Computed values

## Ga4 Mg1 [I4/m, no. 87]
MACE-MPA-0 (machine-learned potential) results
lowest optical phonon at the zone centre (negative if imaginary): 77.09 cm⁻¹

## Zn2GeSiAs4 [P2221], (110) surface
r²SCAN results
surface ionization energy: 5.07 eV

## H1 Na3 O4 Se1 [P-43m, no. 215]
MACE-MPA-0 (machine-learned potential) results
lowest optical phonon at the zone centre (negative if imaginary): 102.9 cm⁻¹

## NaCu2O2 [Pnma]
r²SCAN results
volume: 11.8 Å³/atom

## Al5 Rh4 Ti1 [P4/mmm, no. 123]
r²SCAN results
formation energy: -1.01 eV/atom

## Bi1 Cu1 Ti1 [Pmma, no. 51]
r2SCAN+rVV10 results
mean Bader charge (Ti): 1.30 e
mean Bader charge (Cu): -0.84 e
mean Bader charge (Bi): -0.46 e

## Ir3Zn5 [Cmmm]
r²SCAN results
unscreened plasma energy of free electrons: 4.72 eV
least unscreened plasma energy over polarisations: 4.00 eV
lowest plasmon: 15.68 eV
plasmonic quality −ε1/ε2 at 633 nm: 0.03
sunlight absorbed by an opaque piece: 40 %
daylight through a 10 nm film: 25 %

## B4 Ge1 O7 [Pmn21, no. 31]
HSE06 results
theoretical band gap: 5.57 eV